According to HSE06, orthorhombic Na2VI3F (Immm, orthorhombic) has a unit cell volume (14 atoms) of 405.3 Å³. At the HSE06 level, orthorhombic CsTaB2O6 (Pmn21, orthorhombic) shows a conventional cell volume of 293.2 Å³, a number of atoms in the cell of 20 and a volume per atom of 14.66 Å³. At the MS-B86bl level, trigonal CaFe2As2 (P-3m1, trigonal) (remark: not the ground state) shows a cell volume (Z = 1) of 95.16 Å³. According to HSE06, tetragonal VCrPt6 (P4/mmm, tetragonal) has a cell volume V of 118.8 Å³ and a number of formula units Z of 1. According to GGA-PBEsol, tetragonal CrRh6Pt (P4/mmm, tetragonal) has a conventional cell volume of 107.5 Å³ and a number of atoms in the cell of 8. According to optB86b-vdW, filled skutterudite LaRu4P12 has a unit-cell volume (Z = 2) of 529.4 Å³. According to EAM (force field), tetragonal Ni2AgCu3 (P4/mmm, tetragonal) (remark: doubtful: it relaxed to a cell whose proportions differ from the given one's by over 8%) has a volume of the unit cell (6 atoms) of 76.12 Å³. At the PBE+D3(BJ) level, trigonal NbSbBr (P3m1, trigonal) shows a unit cell volume (Z = 1) of 69.18 Å³ and a volume per atom of 23.06 Å³.